Computed values

## monoclinic Rb₂CeO₃ (space group C2/m)
r2SCAN shifted to the HSE06 gap results
absorption threshold for vertical transitions at α = 1 μm⁻¹: 4.14 eV
calculated absorption threshold measured from the band-gap energy: 0.12 eV
absorption threshold for vertical transitions at α = 10 μm⁻¹: 4.32 eV
589 nm absorption coefficient due to k-conserving transitions: 0.00 per μm
ideal solar conversion efficiency of a 0.5 micron thick PV cell without phonon-assisted absorption: 0.0 %

## monoclinic Cs₂SrZn₂Se₂S₂ (space group C2/m)
mBJ results
calculated energy gap: 3.70 eV

## Ba2Eu2Cu2Ti2O11 (space group P4/mmm)
r2SCAN+U results
largest local spin moment inside an integration sphere: 6.20 Bohr magnetons

## monoclinic Mg₃Cu₄Al₂ (space group C2/m)
r²SCAN results
energy width ΔE of the hyperbolic window: 0.00 eV
mean ε2 over 800–2500 nm (interband only, no Drude term): 56

## hexagonal Mg₈ZnN₆ (space group P6₃/mcm), free holes
r2SCAN + SOC results
largest ratio of power factor to scattering time at 300 K: 19 ×10¹⁰ W/(m K² s)
largest ratio of power factor to scattering time at 600 K: 36 ×10¹⁰ W/(m K² s)
largest ratio of power factor to scattering time at 900 K: 48 ×10¹⁰ W/(m K² s)

## tetragonal AgCu₂SbTe₄ (space group I4̄2m), neutral tellurium vacancy
r2SCAN+rVV10 results
vacancy-induced Δμ_tot: 0.00 Bohr magnetons

## orthorhombic Sc₃Mg₄Au₄ (space group Immm)
r²SCAN results
interband part of Im ε(ω) at a photon energy of 3 eV: 8.4
interband part of Im ε(ω) at a photon energy of 5 eV: 6.1

## cubic Er₃InC (space group Pm3̄m), on the lattice of Er3InO
HISS results
N(E) within ~0.2 eV of EF: 0.069 states/eV per atom
near-EF spin polarization: 15.42 %
maximum spin magnetic moment on a single atom: 2.989 Bohr magnetons

## hexagonal Pb₃Cd₃(BO₃)₄ (space group P6₃/m)
r²SCAN results
αe: 4.83
electron-polaron binding energy Eb: 198 meV
conduction-band polaron mass: 4.9 m_0
averaged LO-phonon energy ELO: 38 meV

## orthorhombic Ag₃Mo₂O₈ (space group Cmce)
r²SCAN results
volume: 14.9 Å³/atom

## tetragonal VNi₃(001) grown on rhombohedral Cs₂O(0001)
r2SCAN+rVV10 results
remark: this method failed a lab check: work of separation
interface separation energy: 0.69 J m-2

## tetragonal FeGaO₄ (space group I4₁md), -0.8% biaxial strain in the (001) plane
HSE results
magnetic moment: 0.00 μ_B/atom

## tetragonal Ba₂TaO₄ (space group I4/mmm)
r²SCAN results
calculated density: 7.69 g/cm^3
decomposition energy ΔEd (compound minus competing phases): 36 meV atom⁻¹
cohesive energy of the solid: 6.37 eV per atom
density of states at the Fermi energy: 0.29 per eV per atom

## tetragonal Zr₆PtZn (space group I4/mmm)
r²SCAN results
ħω_p (intraband, unscreened): 2.93 eV
lowest of the three principal unscreened plasma energies: 2.68 eV
energy of the lowest plasmon mode: 16.20 eV
negative of the ratio of the real to the imaginary part of the permittivity at 633 nm: 0.41
fraction of incident sunlight absorbed by an opaque specimen: 36 %
visible light transmission (VLT) through a 10 nm film: 22 %

## tetragonal ScPaTi₂O₈ (space group I4̄)
r2SCAN shifted to the HSE06 gap results
n⊥c (λ = 589 nm): 2.36
RI at 589 nm (along c): 2.25

## rhombohedral Y₂S₃ (space group R3̄c)
r2SCAN+rVV10 results
ratio of bulk modulus to shear modulus: 2.79
compressional wave velocity: 5.64 km/s
transverse elastic wave velocity vt: 2.78 km/s
Debye velocity: 3.12 km/s
characteristic Debye temperature Θ: 317 K
lower limit of lattice thermal conductivity: 0.73 W/m·K